1. monoclinic NbTeSe (space group Cm, #8): DFT-LDA volume of the unit cell 414.1 Å³, number of atoms in the cell 18
2. trigonal Ba2(BO3)Br (space group P-3m1, #164): r2SCAN+rVV10 volume of the unit cell 288.0 Å³, number of atoms in the cell 14
3. trigonal Ga2AlPAs2 (space group P3m1, #156): GGA-PBEsol volume of the unit cell (Z = 1) 133.0 Å³
4. Zn2SeTe (space group R3m): GGA-PBE volume of the unit cell (hexagonal axes) 318.5 Å³, number of atoms in the cell 12, volume per atom 26.54 Å³
5. rhombohedral Zn4N2BrI (space group R-3m, #166): DFT-LDA volume of the unit cell (hexagonal axes, 24 atoms) 354.1 Å³
6. cubic CuMg (space group Pm-3m, #221): AM05 volume of the unit cell 30.32 Å³, number of formula units Z 1, volume per atom 15.16 Å³
7. trigonal CdZn2O3 (space group P3m1, #156): r²SCAN volume of the unit cell 158.0 Å³, number of atoms in the cell 12
8. rhombohedral ScNaO2 (space group R-3m, #166): SevenNet-l3i5 (machine-learned potential) volume of the unit cell (hexagonal axes) 174.1 Å³, number of atoms in the cell 12
9. orthorhombic Ag2ZnGa (space group Cmmm, #65): BEEF-vdW volume of the unit cell 141.4 Å³, number of formula units Z 2, volume per atom 17.67 Å³
10. austenitic Ni2MnGa: r2SCANh volume of the unit cell (Z = 4) 197.1 Å³
11. trigonal LiTmTe2 (space group P-3m1, #164): r2SCAN+rVV10 volume of the unit cell 110.7 Å³, number of atoms in the cell 4, volume per atom 27.67 Å³
12. monoclinic Ga6As5Sb (space group Pm, #6): MACE-MPA-0+D3(BJ) (machine-learned potential) volume of the unit cell (12 atoms) 284.7 Å³, volume per atom 23.73 Å³
13. triclinic AgZn16Si15O48 (space group P1, #1): r²SCAN volume of the unit cell (Z = 1) 886.4 Å³
14. monoclinic BaMo2WSe3 (space group P21/m, #11): optPBE-vdW volume of the unit cell 323.0 Å³, number of atoms in the cell 14, volume per atom 23.07 Å³
15. rock-salt ScP (space group Fm-3m): WC volume of the unit cell 145.4 Å³, number of formula units Z 4
16. tetragonal Sr2GaNbO6 (space group I4/m, #87): MS1 volume of the unit cell 248.8 Å³, number of atoms in the cell 20